DFT results

orthorhombic Sr2InN in #63
functional: r2SCAN meta-GGA
magnetization M: 0.00 μB/atom

ZnBeBr4 in I222
functional: r²SCAN+rVV10
formation energy from the elements: -1.05 eV per atom

monoclinic KBiSc2Se6 in #8
functional: HSE06+D3
magnetization M: 0.00 μB/atom

hexagonal lanthanum oxysulphide in #164
functional: DFT (PBEsol)
a: 4.016 Å
unit cell dimension c: 6.872 Å
ρ: 5.916 g/cc
average nearest-neighbor distance: 2.520 Å
observed: a = 4.052, c = 6.946 Å (hexagonal, powder, XRD Rietveld refinement), density 5.75 g/cm³ (hexagonal)

tetragonal MgPdAg in #99
functional: r2SCAN meta-GGA
300 K resistivity of 8-nm-wide square nanowires calculated with the r²SCAN functional: 16.5 μΩ·cm

monoclinic Rb2Te5 in #12
functional: r2SCAN meta-GGA
atomic volume: 40.5 Å^3/atom

tetragonal Ti2RuMo in #123
functional: DFT (PBEsol)
remark: without LO-TO splitting
maximum zone-center phonon frequency (no LO-TO splitting): 331 cm-1

SiSe2 in P21/c
functional: r²SCAN+rVV10, averaged at 300 K
average hole effective mass: 1.55 m₀